Simulation summary

When GaMg3O (space group Pm-3m) is calculated with HSE06, the formation energy is -0.99 eV/atom.
We ran r2SCAN+U on Ba3Mn2ZrO9 (space group P63/mmc) and found that its electron density of states mass is 17 m_e, its effective density of conduction states at 300 K is 1.8e+21 per cm³, its distance to the next conduction band of its spin is 0.00 eV, its hole mass is 2.1 m_e, its hole density of states mass is 2.0 m_e and its effective density of valence states at 300 K is 6.9e+19 per cm³.
We ran r2SCAN+rVV10 on KWO3 (space group Pm-3m) and found that its volume is 12.0 Å³/atom.
We ran r2SCAN+rVV10 on AgAcTeSe (space group R-3m) and found that its field gradient Vzz (Se) is 0.62 ×10²¹ V/m² and its field gradient's asymmetry (Se) is 0.00.
We ran r2SCAN on post-perovskite calcium tin oxide and found that its electron mass (along a) is 0.30 m_e, its electron mass (along b) is 0.37 m_e and its electron mass (along c) is 0.42 m_e.
When Au3Ag4 (space group C2/m) is calculated with PET-OMat-S (machine-learned potential), the bulk modulus is 102 GPa.
When Cr2SiO4 (chromium(II) orthosilicate) (space group Fddd) is calculated with r2SCAN+U, the electrons per atom (filled shells, Cr 3d) is 4.4, the band centre from the valence band top (filled shells, Cr 3d) is -1.35 eV, the electrons per atom (filled shells, Si 3p) is 0.9, the band centre from the valence band top (filled shells, Si 3p) is -6.21 eV, the electrons per atom (filled shells, O 2p) is 5.1 and the band centre from the valence band top (filled shells, O 2p) is -4.73 eV.
We ran r2SCAN on CuIr2Y4 (space group R-3m) and found that its electrons per atom (filled shells, Y 4d) is 2.1, its band centre from the Fermi level (filled shells, Y 4d) is -2.33 eV, its electrons per atom (filled shells, Ir 5d) is 8.1, its band centre from the Fermi level (filled shells, Ir 5d) is -2.67 eV, its electrons per atom (filled shells, Cu 3d) is 9.7 and its band centre from the Fermi level (filled shells, Cu 3d) is -3.24 eV.
We ran r2SCAN on Ca4GeP4 (space group P4_2/nmc) and found that its bulk modulus is 58 GPa.
When SmCoSi3 (space group I4mm) is calculated with r2SCAN, the formation energy is -0.63 eV/atom.
When NiSe4 (space group P2_1/c) is calculated with r2SCAN+rVV10, the field gradient Vzz (Ni) is 2.85 ×10²¹ V/m², the field gradient's asymmetry (Ni) is 0.67, the quadrupole coupling size (Ni) is 11.2 MHz and the highest NQR line (Ni) is 5.98 MHz.
We ran r2SCAN on AuAgK2Te2 (space group C2/m) and found that its shear modulus is 5 GPa and its Young's modulus is 12 GPa.